DFT results

1. YIn5O9 (space group Cm): HSE06 hybrid DFT computed bandgap energy 2.67 eV
2. cubic UO3 (space group Pm-3m), interstitial Cu atom: r2SCAN with HSE06 band edges (remark: further charges may be stable; The perfect crystal gains by a distortion that a defect or a carrier set off in another calculation, so it is probably unstable at 0 K, and these numbers are for the undistorted form) number of unpaired electrons in the +3 charge state 0.00, number of unpaired electrons in the +2 charge state 1, number of unpaired electrons in the +1 charge state 0.00, number of unpaired electrons in the 0 charge state 1
3. rhombohedral MgHg2Be2Te5 (space group R3m): DFT (PBEsol) atomic volume 29.2 Å³/atom
4. MnPt4Zn3 (space group Pmmm): DFT (PBEsol) formation energy -0.50 eV/atom
5. ζ-Ti4N3: r2SCAN meta-GGA formation energy -1.75 eV/atom
6. cubic Y3Au3Bi4 (space group I-43d): r2SCAN+rVV10 and r2SCAN maximum TSM electromechanical coupling k² 4.3 %, maximum effective transverse piezoelectric coefficient e_31,f 0.88 C/m2, maximum energy harvesting figure of merit 2.3 GPa
7. BaYHO2 (space group P4/mmm): r2SCAN meta-GGA formation energy -2.59 eV/atom
8. rhombohedral ordered Mg0.4Cd0.6S (space group R3m), +1.5% (0001) biaxial strain, out-of-plane dimension fixed: PET-OMAD-S (machine-learned potential) elastic strain energy 4.363 meV/atom, average in-plane normal stress (+ tensile, − compressive) 1.887 GPa